Simulation summary

SnSrZn (P63/mmc)
functional: PET-OMAD-S (machine-learned potential)
unit cell volume: 162.3 Å³
number of formula units Z: 2

Ge2Pt6Si (P-6)
functional: DFT-PBEsol
unit cell volume: 134.7 Å³
number of atoms in the cell: 9

Au6LaSi2 (P4/mmm)
functional: DFT-r2SCAN
unit cell volume (9 atoms): 168.7 Å³

CdHg4Se2Te3 (I-4m2)
functional: AM05
unit cell volume: 657.0 Å³
number of atoms in the cell: 20

As2CsNi2 (C2/m)
functional: r2SCAN+rVV10
unit cell volume (Z = 2): 226.2 Å³
volume per atom: 22.62 Å³

HgLi2S2Se2Si (Fmm2)
functional: DFT-PBEsol
unit cell volume (Z = 4): 698.5 Å³
volume per atom: 21.83 Å³

CsBa2Sr(CN2)(N3)F4 (Cmme)
functional: r2SCAN+rVV10
unit cell volume (Z = 4): 1007 Å³

beta-O5V2
functional: PET-OMAD-S+D3(BJ) (machine-learned potential)
unit cell volume: 153.2 Å³
number of formula units Z: 2